Calculated properties

compound	symmetry	case	functional	remark	result
Ba2Pt6SnB	R-3m	-	r2SCAN	-	bare conduction-electron plasma energy E_p 3.18 eV; smallest principal Drude plasma energy ħω_p 2.09 eV; lowest plasmon frequency 12.14 eV; plasmonic quality factor −ε_1/ε_2 at 633 nm 0.02; percentage of solar radiation absorbed by an opaque slab 43 %; visible transmittance T_vis at a film thickness of 10 nm 27 %
PtTa₂Te₆	P1̄	-	r²SCAN+rVV10	doubtful: it includes the strain energy of another functional's geometry	enthalpy of formation -0.4 eV per atom
SiAs (silicon arsenide)	-	V_Si[0] (site 2 of 3) in a sheet, 36 atoms per supercell	HSE06	-	E_vac − E_VBM 5.5 eV
VTe₄	P4/mcc	(100) surface plane, slab thickness = 6.4 Å	PET-MAD-S 1.6 (machine-learned potential)	-	surface energy 0.0 J m-2